First-principles data

compound	space group	functional	result
cubic Co₂Pu	#227	MACE-MPA-0 (machine-learned potential)	unit cell volume (24 atoms) 358.5 Å³; volume per atom 14.94 Å³
Pt2PTe3	P-3m1	r2SCAN+D3(BJ)-ATM	volume of the unit cell 276.7 Å³; number of formula units Z 2
rhombohedral Y₂Cr₃O₁₂ (yttrium chromate(VI))	#155	r2SCAN+U	volume of the unit cell (hexagonal axes, 51 atoms) 1004 Å³
orthorhombic As₄MoTaW₂	#38	DFT-LDA	volume of the conventional unit cell (16 atoms) 254.0 Å³; volume per atom 15.88 Å³
C14 Mn₂Ta	-	vdW-DF3-opt2	unit-cell volume (Z = 4) 154.8 Å³; volume per atom 12.90 Å³
Li3UO4	I4/mmm	r²SCAN	unit cell volume 166.0 Å³; number of atoms in the cell 16; volume per atom 10.37 Å³
Ca2FeSbO6	P21/m	r2SCAN+U	cell volume (20 atoms) 234.4 Å³; volume per atom 11.72 Å³
orthorhombic Ga₁₂SSb₆Sn₃Te₂	#42	MACE-MPA-0+D3(BJ) (machine-learned potential)	volume of the conventional unit cell (Z = 4) 2715 Å³